formula & symmetry & functional & N(E$_{F}$) [per eV per atom] \\
\hline
LaPd$_{5}$As$_{2}$ & Immm & DFT (r2SCAN) & 0.56 \\
LaCo$_{2}$Sb$_{2}$ & I4/mmm & DFT (r2SCAN) & 0.42 \\
Ca$_{7}$InN$_{4}$ & Pbam & DFT (r2SCAN) & 0.11 \\
U$_{2}$Ni$_{21}$B$_{6}$ & Fm-3m & DFT (r2SCAN) & 0.77 \\